Q: What does r²SCAN give for PRhTe (P2<sub>1</sub>3)?
A: The electron occupation of the 4d subshell per rhodium atom is 8.2, the Rh 4d-band center vs. VBM (occupied states) is -2.88 eV, the electron occupation of the 3p subshell per phosphorus atom is 3.5, the P 3p-band center vs. VBM (occupied states) is -3.52 eV, the electron occupation of the 5s subshell per tellurium atom is 1.8 and the Te 5s-band center vs. VBM (occupied states) is -11.87 eV.

Task: estimate the r²SCAN result for PuAl2Si2 (Imma).
Answer: electron occupation of the 3p subshell per silicon atom 2.6 and normalized first moment of the occupied Si 3p projected density of states about E<sub>F</sub> -4.24 eV

Task: estimate the r²SCAN result for Cu<sub>6</sub>GeIn (P-6m2).
Answer: electron occupation of the 4s subshell per germanium atom 1.6, normalized first moment of the occupied Ge 4s projected density of states about E<sub>F</sub> -8.78 eV, electron occupation of the 4p subshell per germanium atom 3.3 and normalized first moment of the occupied Ge 4p projected density of states about E<sub>F</sub> -4.04 eV

Task: estimate the r²SCAN result for Y2AuGa7 (P4mm).
Answer: electron occupation of the 4d subshell per yttrium atom 2.0, normalized first moment of the occupied Y 4d projected density of states about E<sub>F</sub> -2.90 eV, electron occupation of the 5d subshell per gold atom 9.5, normalized first moment of the occupied Au 5d projected density of states about E<sub>F</sub> -5.99 eV, electron occupation of the 4s subshell per gallium atom 1.0 and normalized first moment of the occupied Ga 4s projected density of states about E<sub>F</sub> -7.31 eV

Q: What does r²SCAN give for InNbRu<sub>2</sub> (Fm-3m)?
A: The electron occupation of the 5p subshell per indium atom is 2.2 and the normalized first moment of the occupied In 5p projected density of states about E<sub>F</sub> is -3.95 eV.

Q: What does r2SCAN+rVV10 give for YInSn2Br8 (P2/m)?
A: The electron occupation of the 5p subshell per tin atom is 1.4, the electron occupation of the 4p subshell per bromine atom is 5.4 and the Br 4p-band center vs. VBM (occupied states) is -2.99 eV.

Q: What does r2SCAN+rVV10 give for Br<sub>2</sub>ClPZn<sub>3</sub> (Pm)?
A: The electron occupation of the 3d subshell per zinc atom is 10, the Zn 3d-band center vs. VBM (occupied states) is -6.67 eV, the electron occupation of the 3p subshell per phosphorus atom is 4.7, the P 3p-band center vs. VBM (occupied states) is -2.01 eV, the electron occupation of the 4p subshell per bromine atom is 5.6 and the Br 4p-band center vs. VBM (occupied states) is -3.45 eV.

Task: estimate the r²SCAN result for Ca3AgAu2 (Cmmm).
Answer: electron occupation of the 4d subshell per silver atom 9.9, normalized first moment of the occupied Ag 4d projected density of states about E<sub>F</sub> -5.10 eV, electron occupation of the 5d subshell per gold atom 9.9 and normalized first moment of the occupied Au 5d projected density of states about E<sub>F</sub> -4.72 eV

Q: What does r2SCAN+rVV10 give for C<sub>10</sub>H<sub>12</sub>IN<sub>3</sub>O<sub>6</sub>S (P2<sub>1</sub>/m)?
A: The electron occupation of the 2p subshell per carbon atom is 2.5, the C 2p-band center vs. VBM (occupied states) is -5.40 eV, the electron occupation of the 1s subshell per hydrogen atom is 0.5, the H 1s-band center vs. VBM (occupied states) is -7.05 eV, the electron occupation of the 2p subshell per oxygen atom is 4.8 and the O 2p-band center vs. VBM (occupied states) is -3.45 eV.

Q: What does r2SCAN+rVV10 give for KCaAsO<sub>4</sub>·8H<sub>2</sub>O (Amm2)?
A: The electron occupation of the 3p subshell per potassium atom is 6.0, the K 3p-band center vs. VBM (occupied states) is -10.05 eV, the electron occupation of the 1s subshell per hydrogen atom is 0.4, the H 1s-band center vs. VBM (occupied states) is -6.21 eV, the electron occupation of the 4s subshell per arsenic atom is 0.5 and the As 4s-band center vs. VBM (occupied states) is -7.61 eV.

Task: estimate the r²SCAN result for S<sub>4</sub>Sc<sub>3</sub>Zr (P2/c).
Answer: electron occupation of the 3d subshell per scandium atom 2.0, normalized first moment of the occupied Sc 3d projected density of states about E<sub>F</sub> -3.74 eV, electron occupation of the 4d subshell per zirconium atom 3.3, normalized first moment of the occupied Zr 4d projected density of states about E<sub>F</sub> -3.51 eV, electron occupation of the 3p subshell per sulfur atom 4.7 and normalized first moment of the occupied S 3p projected density of states about E<sub>F</sub> -5.81 eV

Q: What does r²SCAN give for AgMg<sub>3</sub> (P6<sub>3</sub>cm)?
A: The electron occupation of the 4d subshell per silver atom is 9.9 and the normalized first moment of the occupied Ag 4d projected density of states about E<sub>F</sub> is -5.49 eV.

Task: estimate the r2SCAN+U result for Ba4Pu3MoO12 (P-1).
Answer: electron occupation of the 4d subshell per molybdenum atom 3.7, Mo 4d-band center vs. VBM (occupied states) -3.43 eV, electron occupation of the 2p subshell per oxygen atom 4.9 and O 2p-band center vs. VBM (occupied states) -3.17 eV

Task: estimate the r²SCAN result for Cs2Cu5Se4 (Cmcm).
Answer: electron occupation of the 5p subshell per cesium atom 6.0, normalized first moment of the occupied Cs 5p projected density of states about E<sub>F</sub> -9.19 eV, electron occupation of the 3d subshell per copper atom 9.8, normalized first moment of the occupied Cu 3d projected density of states about E<sub>F</sub> -2.29 eV, electron occupation of the 4p subshell per selenium atom 5.0 and normalized first moment of the occupied Se 4p projected density of states about E<sub>F</sub> -3.29 eV

Q: What does r²SCAN give for Ca2MgZnN (P4/mmm)?
A: The electron occupation of the 3d subshell per zinc atom is 10, the normalized first moment of the occupied Zn 3d projected density of states about E<sub>F</sub> is -7.19 eV, the electron occupation of the 2p subshell per nitrogen atom is 4.9 and the normalized first moment of the occupied N 2p projected density of states about E<sub>F</sub> is -2.67 eV.

Q: What does r2SCAN+U give for Cl<sub>4</sub>F<sub>3</sub>Mn<sub>2</sub>Rb<sub>3</sub> (Imm2)?
A: The electron occupation of the 4p subshell per rubidium atom is 6.0, the Rb 4p-band center vs. VBM (occupied states) is -9.10 eV, the electron occupation of the 3d subshell per manganese atom is 5.2, the Mn 3d-band center vs. VBM (occupied states) is -1.94 eV, the electron occupation of the 3p subshell per chlorine atom is 5.7 and the Cl 3p-band center vs. VBM (occupied states) is -1.85 eV.

Task: estimate the r2SCAN+rVV10 result for Cs2CdZnP2 (Ibam).
Answer: electron occupation of the 3p subshell per phosphorus atom 4.7 and P 3p-band center vs. VBM (occupied states) -2.00 eV

Task: estimate the r²SCAN result for PdZnZr<sub>4</sub> (I422).
Answer: electron occupation of the 4d subshell per zirconium atom 3.1, normalized first moment of the occupied Zr 4d projected density of states about E<sub>F</sub> -1.31 eV, electron occupation of the 4d subshell per palladium atom 9.2, normalized first moment of the occupied Pd 4d projected density of states about E<sub>F</sub> -4.06 eV, electron occupation of the 3d subshell per zinc atom 9.9 and normalized first moment of the occupied Zn 3d projected density of states about E<sub>F</sub> -7.28 eV

Task: estimate the r²SCAN result for MoTa<sub>3</sub>W<sub>2</sub> (Cmmm).
Answer: electron occupation of the 5d subshell per tantalum atom 4.0, normalized first moment of the occupied Ta 5d projected density of states about E<sub>F</sub> -2.09 eV, electron occupation of the 5d subshell per tungsten atom 5.0, normalized first moment of the occupied W 5d projected density of states about E<sub>F</sub> -2.03 eV, electron occupation of the 4d subshell per molybdenum atom 5.3 and normalized first moment of the occupied Mo 4d projected density of states about E<sub>F</sub> -1.95 eV

Q: What does r2SCAN+rVV10 give for CuSbSe<sub>3</sub>Sn (P2<sub>1</sub>/m)?
A: The electron occupation of the 3d subshell per copper atom is 9.8, the Cu 3d-band center vs. VBM (occupied states) is -2.37 eV, the electron occupation of the 5s subshell per tin atom is 1.9, the Sn 5s-band center vs. VBM (occupied states) is -6.22 eV, the electron occupation of the 5p subshell per tin atom is 1.7 and the electron occupation of the 5s subshell per antimony atom is 1.9.

Q: What does r²SCAN give for MnSb<sub>2</sub>Sc<sub>6</sub> (P-62m)?
A: The electron occupation of the 3d subshell per scandium atom is 1.9, the normalized first moment of the occupied Sc 3d projected density of states about E<sub>F</sub> is -1.61 eV, the electron occupation of the 3d subshell per manganese atom is 5.6, the normalized first moment of the occupied Mn 3d projected density of states about E<sub>F</sub> is -2.90 eV, the electron occupation of the 5s subshell per antimony atom is 1.6 and the normalized first moment of the occupied Sb 5s projected density of states about E<sub>F</sub> is -10.22 eV.

Task: estimate the r2SCAN+rVV10 result for Br<sub>6</sub>Fr<sub>2</sub>InY (Fm-3m).
Answer: electron occupation of the 4d subshell per yttrium atom 1.7, electron occupation of the 5s subshell per indium atom 1.9, In 5s-band center vs. VBM (occupied states) -2.35 eV, electron occupation of the 5p subshell per indium atom 0.9, electron occupation of the 4p subshell per bromine atom 5.5 and Br 4p-band center vs. VBM (occupied states) -2.71 eV

Q: What does r²SCAN give for hexagonal Co2Ge (P63/mmc)?
A: The electron occupation of the 3d subshell per cobalt atom is 7.9, the normalized first moment of the occupied Co 3d projected density of states about E<sub>F</sub> is -2.00 eV, the electron occupation of the 4s subshell per germanium atom is 1.4, the normalized first moment of the occupied Ge 4s projected density of states about E<sub>F</sub> is -9.93 eV, the electron occupation of the 4p subshell per germanium atom is 3.1 and the normalized first moment of the occupied Ge 4p projected density of states about E<sub>F</sub> is -4.65 eV.

Task: estimate the r2SCAN+rVV10 result for I<sub>8</sub>NaRb<sub>4</sub>Tl<sub>3</sub> (R-3m).
Answer: electron occupation of the 4p subshell per rubidium atom 6.0, Rb 4p-band center vs. VBM (occupied states) -9.97 eV, electron occupation of the 6s subshell per thallium atom 2.0, Tl 6s-band center vs. VBM (occupied states) -3.61 eV, electron occupation of the 6p subshell per thallium atom 0.9 and electron occupation of the 5p subshell per iodine atom 5.5

Task: estimate the r²SCAN result for Te<sub>2</sub>Ti<sub>6</sub>V (P-62m).
Answer: electron occupation of the 5p subshell per tellurium atom 4.4 and normalized first moment of the occupied Te 5p projected density of states about E<sub>F</sub> -5.25 eV

Q: What does r2SCAN+rVV10 give for C<sub>12</sub>H<sub>32</sub>N<sub>2</sub>O<sub>20</sub>P<sub>4</sub>Sn<sub>6</sub> (P-1)?
A: The electron occupation of the 2p subshell per nitrogen atom is 3.1, the N 2p-band center vs. VBM (occupied states) is -7.61 eV, the electron occupation of the 1s subshell per hydrogen atom is 0.6, the H 1s-band center vs. VBM (occupied states) is -5.97 eV, the electron occupation of the 5s subshell per tin atom is 1.6 and the Sn 5s-band center vs. VBM (occupied states) is -3.52 eV.

Q: What does r²SCAN give for Ag<sub>4</sub>As<sub>3</sub>Ba<sub>2</sub>Sb (P-4m2)?
A: The electron occupation of the 5p subshell per barium atom is 6.0, the normalized first moment of the occupied Ba 5p projected density of states about E<sub>F</sub> is -13.57 eV, the electron occupation of the 4d subshell per silver atom is 9.8, the normalized first moment of the occupied Ag 4d projected density of states about E<sub>F</sub> is -4.73 eV, the electron occupation of the 5s subshell per antimony atom is 1.8 and the normalized first moment of the occupied Sb 5s projected density of states about E<sub>F</sub> is -9.26 eV.

Q: What does r2SCAN+rVV10 give for C<sub>16</sub>H<sub>19</sub>BrN<sub>2</sub>O (P-1)?
A: The electron occupation of the 2p subshell per nitrogen atom is 3.1, the N 2p-band center vs. VBM (occupied states) is -5.27 eV, the electron occupation of the 4p subshell per bromine atom is 5.0 and the Br 4p-band center vs. VBM (occupied states) is -3.30 eV.

Task: estimate the r²SCAN result for Au<sub>6</sub>Ga<sub>2</sub>Sn (C2/m).
Answer: electron occupation of the 5d subshell per gold atom 9.7, normalized first moment of the occupied Au 5d projected density of states about E<sub>F</sub> -4.74 eV, electron occupation of the 4s subshell per gallium atom 1.4, normalized first moment of the occupied Ga 4s projected density of states about E<sub>F</sub> -6.73 eV, electron occupation of the 4p subshell per gallium atom 2.3 and normalized first moment of the occupied Ga 4p projected density of states about E<sub>F</sub> -4.03 eV

Q: What does r²SCAN give for Cs<sub>3</sub>F<sub>7</sub>Rh (P4/mbm)?
A: The electron occupation of the 5p subshell per cesium atom is 5.9, the Cs 5p-band center vs. VBM (occupied states) is -5.94 eV, the electron occupation of the 4d subshell per rhodium atom is 6.6, the Rh 4d-band center vs. VBM (occupied states) is -3.28 eV, the electron occupation of the 2p subshell per fluorine atom is 5.6 and the F 2p-band center vs. VBM (occupied states) is -3.11 eV.

Task: estimate the r²SCAN result for Cu<sub>3</sub>GaZn (Cmcm).
Answer: electron occupation of the 4p subshell per gallium atom 3.0 and normalized first moment of the occupied Ga 4p projected density of states about E<sub>F</sub> -3.67 eV

Q: What does r²SCAN give for AlGeHf<sub>4</sub> (I422)?
A: The electron occupation of the 4p subshell per germanium atom is 3.1 and the normalized first moment of the occupied Ge 4p projected density of states about E<sub>F</sub> is -3.08 eV.